First-principles data

crystal & symmetry & theory & remark & bulk elastic modulus [GPa] & measured \\
\hline
scandium ruthenium silicide (ScRu₂Si₂) & I4/mmm, #139 & r2SCAN & - & 175 & - \\
SrIr2Si2 & Fddd & r2SCAN & - & 131 & - \\
SrCoAl6 & P4/mmm & r2SCAN & - & 79 & - \\
SrIr4B4 & P42/n & r2SCAN & - & 229 & - \\
Al₁₀Si₂O₁₉ & Pm, #6 & r2SCAN & - & 117 & Al5SiO9.5 (alloy, mullite, Pbam): bulk modulus = 171 GPa (single crystal, 298 K, derived from single-crystal elastic constants, Brillouin spectroscopy) \\
intermetallic Pd₂AuZn₉ & P4/mmm, #123 & r2SCAN & - & 127 & - \\
magnesium zinc fluoride (Mg₂ZnF₆) & P3̄m1, #164 & r2SCAN & - & 79 & - \\
intermetallic Sr₂MgPd₄Ga₃ & P4̄m2, #115 & r2SCAN & - & 80 & - \\
intermetallic Ag₂Co₅ & I4/mmm, #139 & r2SCAN & doubtful: it relaxed to a cell whose proportions differ from the given one's by over 8% & 152 & - \\
intermetallic YAu₈Zn₄ & I4/mmm, #139 & r2SCAN & - & 115 & - \\
SrCr2F6 & C2/m & r2SCAN+U & - & 55 & - \\
Sc6Zr3SO2 & C2/m & HSE06 & - & 96 & - \\